Compound	Symmetry	Functional	Remark	Result
CaNi2(PO4)2	C2/c	hybrid DFT (HSE06)	-	ε_inf 2.94; index of refraction (n) 1.72; double refraction 0.023; below-bandgap Fresnel reflectance 0.069; electronic polarizability αe 14.4 Å³ per formula unit
Zn3In2Se6	R3	r²SCAN and r²SCAN+rVV10	-	ε_inf 6.70; ε0 − ε∞ 3.48; index of refraction (n) 2.59; double refraction 0.002; below-bandgap Fresnel reflectance 0.196; electronic polarizability αe 43.4 Å³ per formula unit
CsTlBr4	P212121	hybrid DFT (HSE06)	-	ε_inf 3.44; index of refraction (n) 1.86; double refraction 0.013; below-bandgap Fresnel reflectance 0.090; electronic polarizability αe 23.6 Å³ per formula unit
Ni2PdTiO6	R3	hybrid DFT (HSE06)	-	ε_inf 7.30; index of refraction (n) 2.70; double refraction 0.010; below-bandgap Fresnel reflectance 0.211; electronic polarizability αe 16.4 Å³ per formula unit
MnInZrF7	Cmcm	r²SCAN+U and HSE06	has imaginary modes	ε_inf 2.64; index of refraction (n) 1.62; double refraction 0.023; below-bandgap Fresnel reflectance 0.057; electronic polarizability αe 12.8 Å³ per formula unit; max. polar LO freq. 590 cm^-1
CsRb2Hf3Ge3TaO16	Cmc2_1	r²SCANh	-	ε_inf 2.48; lowest zone-centre optical mode frequency 16 cm^-1; highest Γ-point phonon frequency including LO–TO splitting 897 cm^-1
Bi3B5O12	Pnma	r²SCAN and r²SCAN+rVV10	-	ε_inf 3.83; ε0 − ε∞ 9.92; index of refraction (n) 1.96; double refraction 0.114; below-bandgap Fresnel reflectance 0.105; electronic polarizability αe 26.9 Å³ per formula unit
ZnV2O4	I4_1/a	HSE06, on the structure from r²SCAN+U	-	ε_inf 4.55